First-principles data

Task: estimate the r2SCAN+rVV10 result for La3BiTe2 (space group P-3m1).
Answer: volume 34.6 Å³ per atom

Task: estimate the DFT (r2SCAN) result for CdLi<sub>2</sub>Sr<sub>6</sub> (space group Fmmm).
Answer: volume 42.9 Å³ per atom

Q: What does DFT (r2SCAN) give for Rb2UO4 (space group I4/mmm) (at 600 K)?
A: The frequency below which heat is carried in 100 nm grains (50%) is 75 cm-1 and the frequency below which heat is carried in 100 nm grains (90%) is 527 cm-1.

Q: What does r2SCAN with HSE06 band edges give for a Cl-on-O substitution (Cl<sub>O</sub>) in ilmenite-type CuO<sub>3</sub>V (space group R-3) (remark: further charges may be stable)?
A: The transition level above valence band (+1/0) is 0.98 eV and the transition level below conduction band (+1/0) is 0.47 eV.

Q: What does r2SCAN+rVV10 give for C<sub>6</sub>H<sub>10</sub>CdN<sub>4</sub>O<sub>8</sub>S<sub>2</sub> (space group P2<sub>1</sub>/c)?
A: The nearest neighbours (O–H) is 0.98 Å, the nearest neighbours (N–H) is 1.02 Å, the nearest neighbours (C–H) is 1.08 Å, the nearest neighbours (C–N) is 1.33 Å, the nearest neighbours (C–C) is 1.39 Å and the nearest neighbours (O–S) is 1.45 Å.

Q: What does DFT (r2SCAN) give for CuGe<sub>2</sub>IrSr (space group I-4m2)?
A: The volume is 19.0 Å³ per atom.

Q: What does DFT (r2SCAN) give for Co<sub>2</sub>Si<sub>2</sub>Tb (space group I4/mmm)?
A: The absorption of a small sphere in water (400 to 700 nm) is 18 μm²/μm³ and the absorption of a small sphere in water (700 to 1350 nm) is 7.2 μm²/μm³.

Q: What does r2SCAN+U give for EuZnGeS4 (space group Fddd)?
A: The mean field temperature is 5.0 K, the magnon bandwidth is 0.55 meV, the spin wave stiffness is 2.9 meV Å² and the exchange stiffness is 0.02 pJ/m.

Q: What does r2SCAN+rVV10 give for Cs3TlO2 (space group Pmmn)?
A: The electron effective mass is 0.86 electron masses.

Q: What does DFT (r2SCAN) give for As<sub>3</sub>Ca<sub>2</sub>CuPd<sub>4</sub> (space group P-4m2)?
A: The volume is 18.5 Å³ per atom.

Q: What does r2SCAN shifted to the HSE06 gap give for K2Zn5As4 (space group Cmcm)?
A: The calculated onset above band gap is 0.43 eV, the onset of direct absorption at 10 per μm is 2.03 eV, the direct absorption at 589 nm is 14 per μm and the efficiency of an ideal solar cell 0.5 μm thick by direct absorption is 20.5 %.

Task: estimate the r2SCAN+U result for Ba<sub>4</sub>NiO<sub>30</sub>Ta<sub>10</sub> (space group C2).
Answer: volume 13.4 Å³ per atom

Task: estimate the r2SCAN+U result for beta-O<sub>8</sub>U<sub>3</sub>.
Answer: rms displacement at 298 K (U, a) 0.067 Å, rms displacement at 298 K (U, b) 0.055 Å, rms displacement at 298 K (U, c) 0.057 Å, rms displacement at 298 K (O, a) 0.114 Å, rms displacement at 298 K (O, b) 0.105 Å and rms displacement at 298 K (O, c) 0.111 Å

Q: What does DFT (r2SCAN) give for AlFe<sub>2</sub>Ge (space group P4/mmm)?
A: The field gradient Vzz (Ge) is 2.29 ×10²¹ V/m², the field gradient's asymmetry (Ge) is 0.54, the quadrupole coupling size (Ge) is 10.9 MHz and the highest NQR line (Ge) is 1.77 MHz.

Q: What does r2SCAN+rVV10 give for O<sub>6</sub>Sb<sub>2</sub>U (space group C2/m)?
A: The energy above hull is 7 meV/atom, the cohesive energy is 5.47 eV/atom, the density is 7.26 g/cm³ and the formation energy with spin-orbit coupling is -2.292 eV/atom.

Q: What does r2SCAN+rVV10 give for FGe<sub>2</sub>NSr<sub>6</sub> (space group Fm-3m)?
A: The formation energy is -1.25 eV per atom.

Q: What does DFT (r2SCAN) give for LaO<sub>6</sub>PuSr<sub>2</sub> (space group P2<sub>1</sub>/c)?
A: The calculated band gap is 1.39 eV.

Task: estimate the DFT (PBEsol) result for LaSnBi (space group Cmcm).
Answer: volume 30.0 Å³ per atom

Task: estimate the r2SCAN+rVV10 result for C<sub>5</sub>FeO<sub>5</sub> (space group C2/c) (under 6 GPa).
Answer: calculated smallest direct gap 3.675 eV

Q: What does r2SCAN+U give for KLi<sub>6</sub>O<sub>6</sub>U (space group R-3m)?
A: The magnetisation is 0.076 T.

Q: What does hybrid DFT (HSE06) give for Cu3VO4 (space group I-42m)?
A: The electronic permittivity is 6.89, the refractive index is 2.62, the birefringence is 0.047, the reflectance below the gap is 0.201 and the electronic polarisability is 14.5 Å³ per formula unit.

Task: estimate the PBEsol + SOC result for La<sub>6</sub>O<sub>2</sub>Sn<sub>3</sub> (space group I4/mmm).
Answer: plasma energy 2.1 eV, root mean square Fermi speed 0.31 ×10⁶ m/s, states of both spins at Fermi level 0.49 per eV per atom, electron phonon coupling lambda 0.30, transport electron phonon coupling 0.29 and phonon energy below which half of the transport coupling lies 12 meV

Q: What does r2SCAN+rVV10 shifted to the HSE06 gap give for AsGeSe (space group Pnna)?
A: The calculated onset above band gap is 0.16 eV, the onset of direct absorption at 10 per μm is 2.59 eV, the direct absorption at 589 nm is 0.00 per μm and the efficiency of an ideal solar cell 0.5 μm thick by direct absorption is 13.1 %.

Task: estimate the DFT (r2SCAN) result for MoPd4Pt5 (space group P4/mmm).
Answer: field gradient's asymmetry (Mo) 0.00

Task: estimate the DFT (r2SCAN) result for Ba<sub>2</sub>O<sub>6</sub>RuSm (space group Fm-3m) (remark: 4f levels left out).
Answer: energy above hull 0.0 meV/atom, density 6.84 g/cm³ and net moment without 4f moments 0.00 μB per formula unit

Q: What does rev-vdW-DF2 give for HfMo<sub>3</sub>Se<sub>2</sub>Te<sub>6</sub> (space group P3m1)?
A: The calculated band gap is 0.00 eV.

Task: estimate the r2SCAN shifted to the HSE06 gap result for Ag<sub>2</sub>NaO<sub>4</sub>P (space group I-42m).
Answer: refractive index at long wavelengths 1.82, electronic permittivity 3.31, refractive index at 589 nm 1.85, birefringence at long wavelengths 0.030, birefringence at 589 nm 0.029 and onset of direct absorption at 1 per μm 3.56 eV

Task: estimate the HISS result for BiCl<sub>6</sub>K<sub>2</sub>Li (space group R3).
Answer: lowest optical phonon at the zone centre (negative if imaginary) 31.55 cm⁻¹

Task: estimate the r2SCAN+rVV10 with HSE06 band edges result for a K-on-Ba substitution (KBa) in BaSc<sub>2</sub>Te<sub>4</sub> (space group Pnma).
Answer: transition level above valence band (0/-1) 0.02 eV and transition level below conduction band (0/-1) 1.02 eV

Task: estimate the DFT (r2SCAN) result for HfZr2AuN (space group P4/mmm).
Answer: bulk modulus 175 GPa

Q: What does r2SCAN+rVV10 give for Au<sub>2</sub>F<sub>8</sub>Sb (space group C2/m)?
A: The nearest neighbours (Sb–F) is 1.87 Å and the nearest neighbours (Au–F) is 1.91 Å.

Q: What does DFT (r2SCAN) give for B<sub>4</sub>CrSm (space group Pbam)?
A: The net moment without 4f moments is 0.00 μB per formula unit.